Y3GaO6(110) covered by ZrH2(101) | r²SCAN+rVV10 | shortest distance across 2.22 Å | interface dipole 1.49 eV
R-3m CuRhO2(10-14) on Pm-3m SrTiO3(110) | r²SCAN+rVV10 | shortest distance across 1.78 Å
ε-GaSe(0001) covered by fcc Co(111) | r²SCAN+rVV10 | shortest distance across 2.37 Å | interface dipole 1.08 eV
Bi2Te2Se(0001) covered by Zr5Al3C(0001) | r²SCAN+rVV10 | shortest distance across 2.78 Å | interface dipole -1.56 eV
I41/amd MoB(001) on F-43m BN(100) | r²SCAN+rVV10 | shortest distance across 1.52 Å | interface dipole 0.71 eV
C2/m TaSb2(001) on 6H SiC(0001)B | r²SCAN+rVV10 | shortest distance across 2.14 Å | interface dipole -1.84 eV
CaO(100) covered by PtCoO2(0001) | r²SCAN+rVV10 | shortest distance across 2.22 Å | interface dipole 3.58 eV
GaP(110) covered by VNi3(101) | r²SCAN+rVV10 | shortest distance across 2.26 Å | interface dipole -0.20 eV